Task: estimate the rSCAN result for B2 rhodium aluminide.
Answer: cell volume (2 atoms) 26.64 Å³

Task: estimate the rev-vdW-DF2 result for Sn3ZnO4 (C2/m).
Answer: cell volume 548.4 Å³ and number of formula units Z 4

Q: What does r2SCAN+rVV10 give for Cs3Sr2Br4Cl3 (Imm2)?
A: The unit cell volume is 962.6 Å³ and the number of formula units Z is 2.

Task: estimate the r2SCAN+U result for orthorhombic chromium vanadate (Cmcm).
Answer: unit cell volume 276.2 Å³ and number of formula units Z 4

Task: estimate the r2SCAN+rVV10 result for Zn2InCrS5 (Cm).
Answer: cell volume 2844 Å³ and number of formula units Z 16

Task: estimate the r2SCAN result for LaPtBe (P63/mmc).
Answer: unit cell volume (Z = 2) 123.1 Å³

Task: estimate the PBE+U result for anatase hafnium oxide (I41/amd).
Answer: unit cell volume 170.2 Å³ and number of atoms in the cell 12

Q: What does PET-MAD-S 1.6 (machine-learned potential) give for Sc2Hf3C4P (R3m)?
A: The unit cell volume (hexagonal axes, 30 atoms) is 409.1 Å³.

Q: What does r2SCAN+SOC give for Y6InAgZn4 (I4/mmm)?
A: The unit-cell volume (24 atoms) is 565.0 Å³ and the volume per atom is 23.54 Å³.

Q: What does r2SCAN give for Cd4Hg2S3Se3 (P-3m1)?
A: The unit cell volume (Z = 1) is 263.9 Å³.

Task: estimate the r2SCAN result for KSr4Sb3O12 (Im-3m).
Answer: cell volume 568.8 Å³ and number of formula units Z 2

Q: What does r2SCANh give for FeCrWO6 (P312)?
A: The unit cell volume (9 atoms) is 90.36 Å³ and the volume per atom is 10.04 Å³.

Task: estimate the r2SCAN+D4 result for TiNb2Br6 (P1).
Answer: unit-cell volume (18 atoms) 469.1 Å³

Task: estimate the WC result for BC8 germanium.
Answer: unit cell volume 336.4 Å³ and number of atoms in the cell 16

Q: What does r2SCAN+rVV10 give for AlB2-type calcium diboride?
A: The volume of the conventional unit cell is 36.36 Å³, the number of formula units Z is 1 and the volume per atom is 12.12 Å³.

Q: What does r2SCAN give for AlB5N4Sb2 (Cm)?
A: The cell volume (24 atoms) is 334.9 Å³ and the volume per atom is 13.95 Å³.

Task: estimate the MS2 result for γ-lithium aluminate.
Answer: volume of the unit cell (Z = 4) 165.4 Å³

Q: What does r2SCAN give for Ba5Pt2Sn (I4/mcm)?
A: The unit cell volume (32 atoms) is 1183 Å³.

Task: estimate the r2SCAN+rVV10 result for K2CaSnCl6 (Fm-3m).
Answer: unit cell volume (Z = 4) 1276 Å³ and volume per atom 31.89 Å³

Q: What does HSE06 give for silicon carbide (P4122)?
A: The unit cell volume is 87.62 Å³ and the number of atoms in the cell is 8.

Task: estimate the optB86b-vdW result for Cd3SnS2Se2 (Pmm2).
Answer: unit cell volume (Z = 1) 180.4 Å³

Q: What does r2SCAN give for NaTbSeS (R3m)?
A: The unit cell volume (hexagonal axes, 12 atoms) is 291.0 Å³.

Task: estimate the PBEsol result for Mg3ZnGa4 (Immm).
Answer: cell volume V 293.4 Å³ and number of formula units Z 2

Q: What does PET-OMat-S (machine-learned potential) give for In3Ga3P2As4 (Cm)?
A: The unit cell volume (Z = 2) is 616.1 Å³ and the volume per atom is 25.67 Å³.

Q: What does rigid-ion Morse (force field) give for calcium titanate (R3c) (remark: doubtful)?
A: The unit cell volume (hexagonal axes) is 338.6 Å³ and the number of formula units Z is 6.

Task: estimate the r2SCAN+rVV10 result for Ba6Rh2Cu (C2/m).
Answer: cell volume V (Z = 2) 767.0 Å³

Q: What does MACE-MPA-0 (machine-learned potential) give for Ti3VSi4 (Pmmm)?
A: The cell volume (8 atoms) is 112.4 Å³.

Q: What does r2SCAN give for Fe2MnGa (P4/mmm)?
A: The unit cell volume (4 atoms) is 50.44 Å³ and the volume per atom is 12.61 Å³.

Task: estimate the r2SCAN result for CrMn3As4 (P2/m).
Answer: unit cell volume (8 atoms) 139.1 Å³

Task: estimate the r2SCAN result for K2SrOsO5 (Immm).
Answer: cell volume 274.1 Å³ and number of formula units Z 2

Task: estimate the r2SCAN+rVV10 result for K2PtCl6-type Rb2RuCl6.
Answer: unit cell volume (Z = 4) 942.8 Å³

Task: estimate the MS2 result for GaBP2 (P-4m2).
Answer: unit cell volume 126.4 Å³ and number of atoms in the cell 8